## LaFeAl2O6 [R32]
DFT-PBE results
remark: not the ground state
conventional cell volume (hexagonal axes): 313.1 Å³
number of atoms in the cell: 30
volume per atom: 10.44 Å³

## monoclinic Au$_3$Ag$_2$In$_2$Sn$_3$ [Pm]
SevenNet-l3i5 (machine-learned potential) results
cell volume: 234.6 Å³
number of formula units Z: 1
volume per atom: 23.46 Å³

## tetragonal IrCo$_8$ [I4/mmm]
DFT-PBEsol results
unit cell volume (Z = 2): 196.0 Å³
volume per atom: 10.89 Å³

## rhombohedral NaEu$_2$SbO$_6$ [R3]
DFT-r2SCAN results
unit cell volume (hexagonal axes, Z = 3): 414.6 Å³
volume per atom: 13.82 Å³

## M-type yttrium orthotantalate
MACE-MPA-0+D3(BJ) (machine-learned potential) results
unit cell volume (Z = 4): 298.1 Å³

## orthorhombic AlGaN$_2$ [Pmn2$_1$]
vdW-DF2 results
volume of the conventional unit cell: 94.74 Å³
number of formula units Z: 2
volume per atom: 11.84 Å³

## tetragonal BeCaO$_2$ [I$\bar{4}$2d]
DFT-HSE06 results
unit cell volume (Z = 4): 162.6 Å³

## rhombohedral GaAlS$_3$ [R32]
WC results
conventional cell volume (hexagonal axes): 530.2 Å³
number of atoms in the cell: 30